* C14 Laves phase Na2Cs in P6_3/mmc, No. 194: DFT (r2SCAN) phonon energy at which the cumulative resistivity at 77 K reaches 50% of its total 9.2 meV
* Ni4ZrP2 in P4_2/mnm, No. 136: DFT (r2SCAN) phonon energy at which the cumulative resistivity at 77 K reaches 50% of its total 18 meV